Calculations on Co2V2O7 (space group C2/m) with HSE06 yield a calculated E<sub>g</sub> of 2.63 eV.
With r2SCAN shifted to the HSE06 gap, we obtain for KYbSiS<sub>4</sub> (space group P2<sub>1</sub>) a calculated excess of the optical onset over the energy gap of 0.02 eV, a direct absorption edge (α = 10 μm⁻¹) of 2.23 eV, a coefficient of direct absorption for 589 nm light of 1.8 per μm and an ideal solar cell efficiency for a 0.5 μm thick absorber with direct absorption only of 20.9 %.
With r2SCAN, we obtain for the (001) facet of FeSnRuO<sub>6</sub> (space group P4<sub>2</sub>nm) (FeO<sub>2</sub>-terminated, with RuO<sub>2</sub> beneath and, on the other side, SnO<sub>2</sub>-terminated, with RuO<sub>2</sub> beneath) an averaged surface energy E<sub>surf</sub> of 1.79 J/m2 and a half the trace of the mean surface stress tensor (tensile positive) of 1.9 N/m.
With r2SCAN with hybrid band edges, we obtain for the GaN–Hf<sub>0.8</sub>Pr<sub>0.2</sub>O<sub>1.9</sub> interface (remark: a learned potential made the glass; 4f levels left out) a valence band discontinuity (hole barrier) of 1.058 eV.